Simulation summary

## Ti2Ru3Al (#123)
r2SCAN meta-GGA results
unscreened free-electron (Drude) plasma energy: 4.95 eV
smallest principal Drude plasma energy ħω_p: 4.74 eV
first (lowest) plasmon energy: 16.13 eV
absorptance averaged over the solar spectrum in the opaque limit: 46 %
luminous transmittance T_lum for a 10 nm thin film: 14 %
width of the hyperbolic region: 0.00 eV

## film of AuCu3-type TmIn3(111) on palmierite-type Ba3P2O8(0001)
r²SCAN+rVV10 results
remark: this method failed a lab check: work of separation
work of separation W_sep: 0.44 J/m²

## Ag3InGa2Se6 (#82), V_Se, site 8g at 0.23 0.26 0.12
r²SCAN+rVV10 with HSE06 band edges results
remark: further charges may be stable
charge-state transition level (2+/0) referenced to the VBM: 0.17 eV
charge-state transition level (2+/0) under the CBM: 1.09 eV
charge-state transition level (0/-) referenced to the VBM: 1.21 eV
charge-state transition level (0/-) under the CBM: 0.06 eV

## NiCoTeO6 (#102)
r²SCAN+U results
net magnetization: 0.39 T

## Pd2CuSn (#59)
r2SCAN meta-GGA results
Sn 5p electron count per atom (filled states): 2.8
tin 5p band centre (filled states only, Fermi level at zero): -4.14 eV

## CoNiZnAl (#99)
r2SCAN meta-GGA results
remark: The state that began with all its spins parallel has lost its moments, and lies 43 meV per spin above this order in r2SCAN, which is far less than parallel spins do in the model. So its spins don't follow the model, and none of these values can be relied on
mean-field estimate of the ordering temperature: 395 K
bandwidth of the spin-wave dispersion: 400 meV

## K2CdIn7 (#115)
r²SCAN with the coupling to phonons results
r2SCAN Sommerfeld coefficient: 11.96 mJ/(mol K²)

## ScFe3Rh4 (#123)
r²SCAN with spin–orbit coupling results
magnetization due to electron spin: 1.37 T